Calculated properties

Crystal & Symmetry & System & Functional & Remark & Result \\
\hline
Pt$_3$Ni$_2$Ag & P4/mmm, tetragonal & - & DFT (PBEsol) & - & lowest optical phonon at the zone centre (negative if imaginary) 61.75 cm⁻¹ \\
TeS & P1, triclinic & biaxial ε$_∥$ = -3%, (001) plane & DFT (r2SCAN) & doubtful: it relaxed to a cell whose proportions differ from the given one's by over 8% & lowest optical phonon at the zone centre (negative if imaginary) 49.48 cm⁻¹; mean electronic relative permittivity 10.98; long-wavelength refractive index (mean over directions) 3.313 \\
Ga$_4$PAs$_2$Sb & I-4, tetragonal & -3% uniaxial deformation along [110] & SevenNet-0 (machine-learned potential) & - & lowest optical phonon at the zone centre (negative if imaginary) 72.28 cm⁻¹ \\
ZnAsS3 & C2/m & +1.5% biaxial strain in the (001) plane & rVV10 & - & lowest optical phonon at the zone centre (negative if imaginary) 29.26 cm⁻¹ \\
Zn3Se2Te & P3m1 & - & DFT (r2SCAN) & - & lowest optical phonon at the zone centre (negative if imaginary) 43.58 cm⁻¹ \\
WPt2 & Immm & +3% biaxial strain in the (001) plane, other dimensions held & HSE12 & - & lowest optical phonon at the zone centre (negative if imaginary) 93.83 cm⁻¹ \\
CdYAuGa & F-43m & - & DFT (PBEsol) & - & lowest optical phonon at the zone centre (negative if imaginary) 92.95 cm⁻¹ \\
V$_3$Fe & Pm-3n, cubic & biaxial ε$_∥$ = -0.75%, (001) plane & DFT (PBEsol) & - & lowest optical phonon at the zone centre (negative if imaginary) 182.5 cm⁻¹ \\
CaCuB & P-6m2 & - & DFT (PBEsol) & - & lowest optical phonon at the zone centre (negative if imaginary) 172.7 cm⁻¹ \\
Cu$_2$SnSeTe$_2$ & Cmc2$_1$, orthorhombic & - & PET-OMat-S (machine-learned potential) & metallic, and in good metals electrons carry most of the heat; the lattice part leaves out scattering by electrons, so may be too high & lowest optical phonon at the zone centre (negative if imaginary) 32.50 cm⁻¹; mean lattice thermal conductivity at 300 K 3.523 W/(m K); mean lattice thermal conductivity at 300 K with a single isotope of each element 3.564 W/(m K) \\
GeSi$_8$C & R3m, rhombohedral & lattice fixed to that of SnSi$_8$C & PET-OMat-S (machine-learned potential) & - & lowest optical phonon at the zone centre (negative if imaginary) 73.11 cm⁻¹ \\
PdAl$_2$ & Fm-3m, cubic & sheared by +6.75% between the [110] and [001] axes & DFT (r2SCAN) & - & lowest optical phonon at the zone centre (negative if imaginary) 229.4 cm⁻¹ \\